Calculated properties

r2SCAN+rVV10 run on ThAsSe (P4/nmm) finished: formation energy = -1.7 eV/atom